DFT results

| compound | space group | method | result |
|---|---|---|---|
| Al2B5 | Cmcm | r2SCAN | unit cell volume (Z = 8) 491.7 Å³ |
| orthorhombic ZrSr2O4 | Pbca | r2SCAN | conventional cell volume 432.3 Å³; number of atoms in the cell 28; volume per atom 15.44 Å³ |
| rhombohedral GaSrB2S6 | R-3 | HSE06 | cell volume V (hexagonal axes) 646.2 Å³; number of atoms in the cell 30; volume per atom 21.54 Å³ |
| NpB2 | P6/mmm | r2SCAN | conventional cell volume (3 atoms) 34.71 Å³ |
| BiIrO4 | P21/c | r2SCAN | conventional cell volume 303.1 Å³; number of atoms in the cell 24 |
| trigonal SnPb7 | P3m1 | r2SCAN | volume of the unit cell (Z = 1) 329.0 Å³ |
| WCo | Pmma | r²SCAN+rVV10 | conventional cell volume (4 atoms) 50.85 Å³ |
| monoclinic HfSeTe | C2/m | rVV10 | unit cell volume (12 atoms) 345.8 Å³ |
| orthorhombic Ni2PAs | Amm2 | MACE-MPA-0 (machine-learned potential) | volume of the unit cell 108.6 Å³; number of formula units Z 2 |
| orthorhombic In2FeMnO6 | Pnma | r²SCAN+U | volume of the unit cell (40 atoms) 469.2 Å³; volume per atom 11.73 Å³ |
| L12 TiPt3 | Pm-3m | HSE06 | conventional cell volume 59.74 Å³; number of atoms in the cell 4; volume per atom 14.94 Å³ |
| Fe2Hf3Si4 | C2/m | r2SCAN | volume of the conventional unit cell 267.6 Å³; number of formula units Z 2 |